Simulation summary

compound	space group	method	result
AlBNAs	P-6m2	PBE+D3(BJ)	unit cell volume (4 atoms) 60.76 Å³
Zn₆AgCa₁₂	Im-3	DFT (r2SCAN)	unit cell volume (Z = 2) 1151 Å³; volume per atom 30.30 Å³